DFT results

According to r2SCAN meta-GGA, rhombohedral niobium(III) oxide (space group R-3) (temp. 300 K) has a cubic forces at classical thermal displacements percent of harmonic of 13, a four phonon percent of heat carrying phonons scattering of 2 and a tunnelling percent of conductivity of 2.

At the r2SCAN+rVV10 level, monoclinic CuLaSe2 (space group P2/m) (temp. 300 K) shows a cubic forces at classical thermal displacements percent of harmonic of 21, a four phonon percent of heat carrying phonons scattering of 13 and a tunnelling percent of conductivity of 7.

According to r2SCAN meta-GGA, monoclinic perovskite bismuth scandate (temp. 300 K) has a cubic forces at classical thermal displacements percent of harmonic of 15, a four phonon percent of heat carrying phonons scattering of 17 and a tunnelling percent of conductivity of 19.

According to r2SCAN+U+rVV10, orthorhombic titanium oxybromide (space group Pmmn) (temp. 600 K) has a cubic forces at classical thermal displacements percent of harmonic of 24, a four phonon percent of heat carrying phonons scattering of 25 and a tunnelling percent of conductivity of 6.

According to r2SCAN meta-GGA, rhombohedral Nb3HfO6 (space group R-3) (temp. 600 K) has a cubic forces at classical thermal displacements percent of harmonic of 17, a four phonon percent of heat carrying phonons scattering of 5 and a tunnelling percent of conductivity of 6.

According to r2SCAN+rVV10, Ba4SrS5 (space group Immm) (at 600 K) has a cubic forces at classical thermal displacements percent of harmonic of 27, a four phonon percent of heat carrying phonons scattering of 12 and a tunnelling percent of conductivity of 9.

At the r2SCAN meta-GGA level, orthorhombic MoIn2Ba3O9 (space group Immm) (temp. 300 K) shows a cubic forces at classical thermal displacements percent of harmonic of 16, a four phonon percent of heat carrying phonons scattering of 19 and a tunnelling percent of conductivity of 31.

According to r2SCAN meta-GGA, thortveitite-type scandium disilicate (temp. 300 K) has a cubic forces at classical thermal displacements percent of harmonic of 13, a four phonon percent of heat carrying phonons scattering of 15 and a tunnelling percent of conductivity of 4.

According to r2SCAN+U, MgCr2O4 (space group Fd-3m) (at 600 K) has a cubic forces at classical thermal displacements percent of harmonic of 20, a four phonon percent of heat carrying phonons scattering of 8 and a tunnelling percent of conductivity of 3.

According to r2SCAN meta-GGA, monoclinic bismuth metaphosphate (space group P21/c) (temp. 300 K) has a cubic forces at classical thermal displacements percent of harmonic of 13.

According to r2SCAN meta-GGA, Lu2WO6 (space group P2/c) (at 600 K) has a cubic forces at classical thermal displacements percent of harmonic of 19, a four phonon percent of heat carrying phonons scattering of 9 and a tunnelling percent of conductivity of 25.

According to r2SCAN meta-GGA, monoclinic K2Sb4O11 (space group C2/m) (temp. 300 K) has a cubic forces at classical thermal displacements percent of harmonic of 14, a four phonon percent of heat carrying phonons scattering of 19 and a tunnelling percent of conductivity of 41.

According to r2SCAN+U, GdFeO3-type bismuth manganite (temp. 300 K) has a cubic forces at classical thermal displacements percent of harmonic of 16, a four phonon percent of heat carrying phonons scattering of 21 and a tunnelling percent of conductivity of 35.

At the r2SCAN+rVV10 level, GaS (space group C2/m) (at 300 K) shows a cubic forces at classical thermal displacements percent of harmonic of 17, a four phonon percent of heat carrying phonons scattering of 9 and a tunnelling percent of conductivity of 1.

According to r2SCAN+U, triclinic MnVP2O8F2 (space group P-1) (temp. 300 K) has a cubic forces at classical thermal displacements percent of harmonic of 14, a four phonon percent of heat carrying phonons scattering of 9 and a tunnelling percent of conductivity of 7.

According to r2SCAN meta-GGA, tetragonal CaSiP2 (space group P41212) (temp. 600 K) has a cubic forces at classical thermal displacements percent of harmonic of 24, a four phonon percent of heat carrying phonons scattering of 12 and a tunnelling percent of conductivity of 38.

At the r2SCAN meta-GGA level, Ca(N3)2 (space group Fddd) (at 300 K) shows a cubic forces at classical thermal displacements percent of harmonic of 17.

According to r2SCAN meta-GGA, orthorhombic SnGd2S5 (space group Pbam) (temp. 600 K) has a cubic forces at classical thermal displacements percent of harmonic of 24, a four phonon percent of heat carrying phonons scattering of 9 and a tunnelling percent of conductivity of 15.